First-principles data

self-consistent phonons (a learned potential corrected by r2SCAN+U, on DFT's structure as the potential relaxed it when warm) predicts that Mn2FeO3 in I-4m2 (temperature: 300) has a vibrational entropy at 300 K by SCPH in a potential corrected to r2SCAN+U of 140.4 J/(mol K), a temperature from which it is stable by SCPH in a potential corrected to r2SCAN+U of 0.0 K and an anharmonicity σ, without zero-point motion, at 300 K by SCPH in a potential corrected to r2SCAN+U of 0.34.